1. SiP (silicon phosphide) [R3m, No. 160]: HSE06+D3(BJ) cell volume (hexagonal axes, 12 atoms) 229.5 Å³
2. InH3 (indium trihydride) [Immm, No. 71]: rev-vdW-DF2 cell volume 96.46 Å³, number of atoms in the cell 8, volume per atom 12.06 Å³
3. MoSi [P4/nmm]: r²SCAN cell volume (4 atoms) 55.82 Å³, volume per atom 13.95 Å³
4. HfZrTi2O8 [P-42m]: PBEsol unit cell volume (12 atoms) 123.9 Å³
5. CoFe [Pm-3m, No. 221]: PBEsol conventional cell volume (2 atoms) 21.88 Å³, volume per atom 10.94 Å³
6. PbMn15O16 [I-42m, No. 121]: r2SCAN+U conventional cell volume 870.4 Å³, number of formula units Z 2
7. C23H16O [P-1, No. 2]: r2SCAN+rVV10 cell volume V (Z = 2) 753.6 Å³, volume per atom 9.420 Å³
8. Li3AgZn2Ge2O8 [P-4, No. 81]: r²SCAN unit cell volume (Z = 1) 186.1 Å³, volume per atom 11.63 Å³
9. Sn2HfS6 [P-3m1, No. 164]: PET-OMat-S+D3(BJ) (machine-learned potential) volume of the conventional unit cell 200.4 Å³, number of atoms in the cell 9, volume per atom 22.26 Å³
10. Li2NiO2 [Immm]: r2SCAN+U conventional cell volume (Z = 2) 92.30 Å³, volume per atom 9.230 Å³
11. Y2ScBN4 [Pmmm, No. 47]: r²SCAN conventional cell volume (8 atoms) 98.56 Å³, volume per atom 12.32 Å³
12. Ni3Cu2Al [P-3m1, No. 164]: PET-OMat-S (machine-learned potential) unit cell volume (Z = 2) 137.2 Å³